Simulation summary

We ran LDA (VWN) on VZrCSi (P4/mmm) and found that its N(E) within ~0.2 eV of E_F is 0.584 states/eV per atom and its average v_F is 3.159 10⁵ m/s.
When the Ta_Sn^{0} defect (site 1 of 2) in TaSn3Se8 (P2/m, #10) (24-atom cell) is calculated with LAK, the N(E) within ~0.4 eV of E_F is 0.261 states/eV per atom.
We ran r2SCAN+rVV10 on ZrSn6F16 (C2/c, #15) and found that its ΔE_f is -2.8 eV atom⁻¹.
When scandium aluminate (R-3, #148) is calculated with r2SCAN+rVV10, the ρ_calc is 4.00 g cm⁻³, the energy relative to the most stable decomposition products is 68 meV per atom and the cohesive energy (E_coh) is 6.87 eV atom⁻¹. In the lab, ScAlO3 (perovskite, Pnma) shows a density of 4.28 g/cm³.
When the (11-20) surface of In5P4As (R3m) (4.2 Å film) is calculated with DFT (PBE), the surface IP is 5.3 eV.
When Ti2AlN MAX phase is calculated with DFT (PBEsol), the room-temperature resistivity is 18 μΩ-cm. Experiment gives it a resistivity of 34.3 μΩ cm (211 MAX phase, 300 K, sample b, residual resistivity ratio 2.8).
When BaCaO2 (P-6m2, #187) is calculated with DFT (PBEsol), the low-frequency dielectric constant is 18.
When indium monotelluride (P3m1, #156) is calculated with r2SCAN+rVV10, the magnetic moment is 0.0 μ_B/atom.
We ran HSE06+D3 on KGeAs (R3m, #160) and found that its mean atomic volume is 26 Å³ per atom.
We ran HSE06 hybrid DFT on Tl2GeCl4 (Aea2) and found that its calculated smallest valence-to-conduction band separation at the same k-point is 3.81 eV.
We ran r2SCAN meta-GGA on Li2LaCu2Si2 (R-3m, #166) and found that its ρ_calc is 4.59 g cm⁻³, its energy relative to the most stable decomposition products is 20 meV per atom, its cohesive energy (E_coh) is 3.90 eV atom⁻¹ and its total density of states (TDOS) at E_F is 0.28 per eV per atom.
We ran r2SCAN meta-GGA on EuCuSb (P63/mmc, #194) and found that its bulk modulus B is 56 GPa.